At the r2SCAN+rVV10 level, Rb2PbGeI6 (space group Fm-3m) shows a cell volume (Z = 4) of 1772 Å³. At the DFT (PBE) level, BaSrTi2S6 (space group P4/mmm, No. 123) shows a cell volume (10 atoms) of 222.2 Å³. At the r2SCAN meta-GGA level, LaB6 (space group Pm-3m) shows a cell volume of 71.59 Å³ and a number of atoms in the cell of 7. At the r2SCAN meta-GGA level, NiSn4 (space group Ccce) shows a cell volume of 453.4 Å³ and a number of formula units Z of 4. At the r2SCAN+D3(BJ) level, Cu8Sn (space group I4/mmm, No. 139) shows a cell volume (Z = 2) of 221.2 Å³. According to HSE06 hybrid DFT, CdPb3S3Se (space group Pmmm, No. 47) has a cell volume (Z = 1) of 205.6 Å³. According to Stillinger-Weber (force field), Zn2SeTe (space group P3m1) has a cell volume of 102.5 Å³ and a number of formula units Z of 1. At the DFT (PBEsol) level, magnesium chloride (space group Pna21, No. 33) shows a cell volume (12 atoms) of 345.3 Å³. At the PET-OMAD-S (machine-learned potential) level, cubic CsPbCl3 (space group Pm-3m) shows a cell volume of 177.2 Å³, a number of atoms in the cell of 5 and a volume per atom of 35.44 Å³. According to r2SCAN meta-GGA, Cm(SO4)F (space group Pnma, No. 62) has a cell volume (28 atoms) of 402.1 Å³ and a volume per atom of 14.36 Å³. At the r2SCAN meta-GGA level, zinc-blende NbN (space group F-43m) shows a cell volume of 107.2 Å³, a number of formula units Z of 4 and a volume per atom of 13.40 Å³. According to r2SCAN meta-GGA, SrGd2O4 (space group Pnma, No. 62) has a cell volume of 423.9 Å³ and a number of atoms in the cell of 28. According to PET-OMAD-S (machine-learned potential), rock-salt tin monosulfide has a cell volume of 189.0 Å³ and a number of formula units Z of 4. At the r2SCAN meta-GGA level, Sr2LuTaO6 (space group Fm-3m) shows a cell volume (Z = 4) of 564.4 Å³. According to PET-OMat-S (machine-learned potential), Ti4Ir2Si3Ge (space group Immm, No. 71) has a cell volume of 601.1 Å³ and a number of atoms in the cell of 40. At the r2SCAN+rVV10 level, CsRbZn2Sb2 (space group P-3m1) shows a cell volume of 205.6 Å³ and a number of formula units Z of 1. According to r2SCAN meta-GGA, NbMoC (space group Fdd2) has a cell volume of 630.7 Å³, a number of atoms in the cell of 48 and a volume per atom of 13.14 Å³. According to AM05, Ni4Se3O (space group I-42m) has a cell volume (16 atoms) of 240.2 Å³ and a volume per atom of 15.01 Å³. At the r2SCAN meta-GGA level, Ge2Si5C (space group I-4, No. 82) shows a cell volume (16 atoms) of 281.7 Å³. At the GFN1-xTB (tight binding) level, W3MoSe8 (space group Imm2, No. 44) shows a cell volume (24 atoms) of 457.0 Å³ and a volume per atom of 19.04 Å³. According to r2SCAN+rVV10, LiTlSnTe2 (space group P4/nmm) has a cell volume (Z = 2) of 306.2 Å³. At the DFT (PBE) level, K3SrAlO4 (space group C2, No. 5) shows a cell volume of 395.3 Å³ and a number of formula units Z of 2. According to r2SCAN+SOC, Ag2Cu5Al (space group I4/mmm, No. 139) has a cell volume (16 atoms) of 212.9 Å³. According to r2SCAN+rVV10, Rb2TlP7 (space group Cc, No. 9) has a cell volume (Z = 4) of 1135 Å³.